Computed values

## ScTi2Ir3 (space group P4/mmm)
r²SCAN results
reflectance (450 nm): 52 %
reflectance (550 nm): 55 %
reflectance (633 nm): 57 %
reflectance (650 nm): 57 %

## Ag3AsSe4 (space group P-43m)
r²SCAN+rVV10 results
reflectance (450 nm): 26 %
reflectance (550 nm): 28 %
reflectance (633 nm): 25 %
reflectance (650 nm): 25 %

## Ca3Ni6SiB2 (space group R-3m, rhombohedral)
r²SCAN results
reflectance (450 nm): 43 %
reflectance (550 nm): 49 %
reflectance (633 nm): 55 %
reflectance (650 nm): 57 %

## Ca-Mg-Pd compound CaMgPd2 (space group P4/mmm, tetragonal)
r²SCAN results
reflectance (450 nm): 55 %
reflectance (550 nm): 67 %
reflectance (633 nm): 64 %
reflectance (650 nm): 65 %

## Pd-Au-In compound Pd2AuIn (space group Fm-3m, cubic)
r²SCAN results
reflectance (450 nm): 46 %
reflectance (550 nm): 53 %
reflectance (633 nm): 60 %
reflectance (650 nm): 61 %

## Y-Mg-Pd compound YMgPd2 (space group P4/mmm, tetragonal)
r²SCAN results
reflectance (450 nm): 44 %
reflectance (550 nm): 53 %
reflectance (633 nm): 61 %
reflectance (650 nm): 62 %

## Cs2ScTe3 (space group Cmcm)
r²SCAN+rVV10 results
reflectance (450 nm): 21 %
reflectance (550 nm): 17 %
reflectance (633 nm): 22 %
reflectance (650 nm): 24 %

## Sc4Ir5Zn (space group P4/mmm)
r²SCAN results
reflectance (450 nm): 38 %
reflectance (550 nm): 51 %
reflectance (633 nm): 60 %
reflectance (650 nm): 62 %

## La2Ru2In (space group Immm)
r²SCAN results
reflectance (450 nm): 55 %
reflectance (550 nm): 53 %
reflectance (633 nm): 55 %
reflectance (650 nm): 55 %

## Eu3In2P4 (europium indium phosphide) (space group Pnnm, orthorhombic)
r²SCAN+rVV10 results
reflectance (450 nm): 37 %
reflectance (550 nm): 31 %
reflectance (633 nm): 29 %
reflectance (650 nm): 29 %

## Pd-Pt-Bi compound Pd2Pt5Bi (space group Pbam, orthorhombic)
r²SCAN results
reflectance (450 nm): 61 %
reflectance (550 nm): 65 %
reflectance (633 nm): 67 %
reflectance (650 nm): 68 %

## Nb4In2CN (space group P-3m1)
r²SCAN results
reflectance (450 nm): 50 %
reflectance (550 nm): 47 %
reflectance (633 nm): 48 %
reflectance (650 nm): 48 %